{"formula": "BaGa2Se2Te2", "sg": "Cccm, #66", "xc": "PBEsol+D3(BJ)", "remark": "doubtful: it includes the strain energy of another functional's geometry", "formation energy [eV per atom]": -0.84}
{"formula": "P63/mmc Tm(0001) on Fm-3m Cs2GeF6(111)", "xc": "r2SCAN+rVV10", "remark": "this method failed a lab check: work of separation", "work of separation [J/m²]": 0.199}